DFT results

When ZnPdF6 (space group R-3) is calculated with r2SCAN meta-GGA, the highest polar longitudinal frequency is 646 cm-1.
We ran r2SCAN+rVV10 on Cs2PaTeI5 (space group I4mm) and found that its hole mass (in the ab plane) is 2.0 m_e and its hole mass (along c) is 0.80 m_e.
We ran HSE06 with spin–orbit coupling on p-type carriers in Li16Ta2ON8 (space group R-3) and found that its Seebeck coefficient at 300 K (doping 1e+18 per cm³) is 761 μV/K, its Seebeck coefficient at 300 K (doping 1e+19 per cm³) is 563 μV/K, its Seebeck coefficient at 300 K (doping 1e+20 per cm³) is 365 μV/K and its Seebeck coefficient at 300 K (doping 1e+21 per cm³) is 171 μV/K.
When NbRh5 (space group Cmmm) (+2.4% biaxial strain in the (001) plane) is calculated with PET-OMAD-S (machine-learned potential), the volume is 14.4 Å³/atom.
When AlIn4P4Sb (space group P1) is calculated with evGW0@r2SCAN, the computed band gap is 1.57 eV.
When amorphous SiO2/largely crystalline HfO2 with a mixed oxide layer of 75% V and 25% Ca is calculated with r2SCAN with HSE06's opening (remark: a learned potential made the glass), the computed slab gap is 3.001 eV.
We ran r2SCAN with spin–orbit coupling on p-type carriers in LiBaB3S6 (space group Cc) and found that its Seebeck coefficient at 600 K (doping 1e+18 per cm³) is 727 μV/K, its Seebeck coefficient at 600 K (doping 1e+19 per cm³) is 529 μV/K, its Seebeck coefficient at 600 K (doping 1e+20 per cm³) is 331 μV/K and its Seebeck coefficient at 600 K (doping 1e+21 per cm³) is 134 μV/K.
When Sc2Zr3Sb3 (space group P63/mcm) is calculated with r2SCAN meta-GGA, the states at the Fermi level per eV per atom of its element (Sc 3d) is 0.61, the states at the Fermi level per eV per atom of its element (Zr 4d) is 1.47, the states at the Fermi level per eV per atom of its element (Sb 5s) is 0.017 and the states at the Fermi level per eV per atom of its element (Sb 5p) is 0.094.
We ran r2SCAN meta-GGA on K2SO3 (potassium sulphite) (space group P-3m1) and found that its isochoric specific heat at 298 K is 0.739 J/(g K).
When RuNiCuAl3 (space group Amm2) is calculated with MACE-MPA-0 (machine-learned potential), the formation energy is -0.38 eV/atom.
When Na2CaP2O7 (sodium calcium pyrophosphate) (space group P-1) is calculated with r2SCAN meta-GGA, the distance to the next valence band is 0.00 eV.
We ran r2SCAN meta-GGA on a small electron polaron in K2AlF5·H2O (space group Cmcm) (remark: no self-trapped carrier was found) and found that its trapping energy is 0.00 eV.